Crystal & Symmetry & Case & Method & Remark & Result \\
\hline
CeNiP2Pd & P4/nmm & - & HSE06 & - & maximum absolute site-projected moment within Ce spheres 0.96 μB; maximum absolute site-projected moment within Ni spheres 0.14 μB \\
amorphous In43Zn39Sn18 oxide & - & - & r2SCAN+rVV10 & a learned potential made the glass & mass per unit volume 6.41 g/cc \\
AgAuGeO2 & C2/c & - & HSE06 & - & computed smallest direct gap 1.913 eV \\
Ca2La & Cmcm & - & r²SCAN & - & bulk modulus B0 20 GPa \\
S3SnTi & Pnma & - & r2SCAN+rVV10 & - & linear pressure coefficient of Eg -86.6 meV/GPa; computed ∂Eg/∂(ln V) 2.90 eV; computed rate of change of the minimum vertical gap with the natural logarithm of volume 2.79 eV; bulk modulus of elasticity 33.5 GPa \\
CPrRh3 & Pm-3m & - & r²SCAN & - & interband contribution to ε2 at 0.5 eV 17; interband contribution to ε2 at 0.75 eV 23; interband contribution to ε2 at 1 eV 23; interband contribution to ε2 at 1.25 eV 21; interband contribution to ε2 at 1.5 eV 20; interband contribution to ε2 at 2 eV 21 \\
C10H7Br3N2O & P-1 & - & r2SCAN+rVV10 & - & per-atom electron population of the occupied C(2p) states 2.7; DOS-weighted average of E − E_VBM over occupied C 2p states -5.09 eV; per-atom electron population of the occupied H(1s) states 0.7; DOS-weighted average of E − E_VBM over occupied H 1s states -5.80 eV; per-atom electron population of the occupied O(2p) states 4.5; DOS-weighted average of E − E_VBM over occupied O 2p states -2.63 eV \\
BaF10Te2 & C2/c & hole transport & r2SCAN with spin–orbit coupling & - & peak relaxation-time-normalized power factor at 300 K 18 ×10¹⁰ W/(m K² s); peak relaxation-time-normalized power factor at 600 K 20 ×10¹⁰ W/(m K² s); peak relaxation-time-normalized power factor at 900 K 20 ×10¹⁰ W/(m K² s) \\
Ag5Au4Sb & P-1 & - & r²SCAN & - & elastic modulus c45 3.7 GPa; elastic modulus c46 4.3 GPa; elastic modulus c56 5.7 GPa \\
Al6LaY & R3m & - & r²SCAN & - & density of states at the Fermi energy 0.33 per eV per atom \\
CaSn3 & Pm-3m & - & r²SCAN & - & density of states at the Fermi level with spin-orbit coupling 0.26 per eV per atom \\
rubidium ozonide (RbO3) & P21 & - & r²SCAN & - & largest local spin moment inside an integration sphere 0.29 μB; average spin splitting in the highest 1 eV of occupied states 0.010 eV; average spin splitting in the lowest 1 eV of unoccupied states 0.015 eV; energy of the most stable non-altermagnetic spin configuration with respect to the most stable altermagnetic one -0.1 meV per magnetic atom \\
1T-zirconium disulfide & - & hole transport & r2SCAN with spin–orbit coupling & The undoped crystal's own electrons and holes change the coefficient by 10 μV/K or more up to 10¹⁸ per cm³ at 900 K, and the second set's often at heavier doping and lower temperature too. Those values hang on the gap, and on giving electrons and holes the same relaxation time. r2SCAN usually makes a gap too narrow. HSE06 gives these bands a gap of 1.66 eV & Seebeck coefficient at 300 K and a carrier concentration of 1e+18 cm⁻³ 581 uV/K; Seebeck coefficient at 300 K and a carrier concentration of 1e+19 cm⁻³ 383 uV/K; Seebeck coefficient at 300 K and a carrier concentration of 1e+20 cm⁻³ 185 uV/K; Seebeck coefficient at 300 K and a carrier concentration of 1e+21 cm⁻³ 43 uV/K \\
Ia-3 Gd2O3(110) on P42/mnm MgF2(100) & - & - & r2SCAN+rVV10 & - & work of separation 0.98 J/m2; shortest distance across the interface 1.95 angstrom; interface dipole barrier -2.02 eV \\
B2NbO6Sr & P-1 & - & r²SCAN & - & elastic modulus c11 215 GPa; elastic modulus c12 94.7 GPa; elastic modulus c13 76.5 GPa; elastic modulus c22 225 GPa; elastic modulus c23 87.0 GPa; elastic modulus c33 113 GPa \\
ordered Sc0.125Al0.875N & Cm & - & r²SCAN & signs depend on the cell's orientation & ionic contribution to the electro-optic coefficient r11 1.28 pm/V; ionic contribution to the electro-optic coefficient r23 -0.35 pm/V; ionic contribution to the electro-optic coefficient r42 -0.35 pm/V; ionic contribution to the electro-optic coefficient r33 0.34 pm/V; ionic contribution to the electro-optic coefficient r21 -0.50 pm/V; ionic contribution to the electro-optic coefficient r31 -0.47 pm/V \\
RbLa20Ag3S32 & I-4 & (312) surface & r²SCAN & - & surface formation energy 0.7 J/m2 \\
Ba4OSb2 & I4mm & - & r2SCAN+rVV10 & without LO-TO splitting & highest-frequency Γ mode without LO–TO splitting 216 1/cm \\
BiSbZnZr6 & P-6 & - & PBEsol & - & computed E_gap 0.0 eV \\
C26H16N8O2 & P-1 & - & r2SCAN+rVV10 & - & hole mass 18° off the (010) normal 25 m₀; hole effective mass along a direction 13° from [10−1] 38 m₀ \\
Co2Ni3Pt5 & C2/m & ε_biax = +0.8% in the (001) plane & r2SCAN-L & - & total magnetic moment per atom 0.8 μB per atom \\
KPbInCl4 & I4mm & - & r2SCAN+rVV10 & - & convex hull distance ΔE_hull 135 meV atom⁻¹; cohesive energy of the solid 3.16 eV/atom; theoretical density 3.44 g/cc; formation energy with SOC -1.412 eV/atom \\
Li4O5Se & C2/c & F substituting for O (F_O), 8f site at (0.18, 0.33, 0.66) & r2SCAN with HSE06 band edges & - & trap level Et − Ev (+/0) 2.98 eV; trap depth Ec − Et (+/0) 1.83 eV; trap level Et − Ev (0/-) 3.55 eV; trap depth Ec − Et (0/-) 1.26 eV \\
Cl5Fr2NbS & I4mm & - & r2SCAN+rVV10 & - & ⟨V_Bader⟩(Fr) 39.3 Å^3; ⟨V_Bader⟩(Nb) 11.3 Å^3; ⟨V_Bader⟩(S) 32.3 Å^3; ⟨V_Bader⟩(Cl) 31.1 Å^3 \\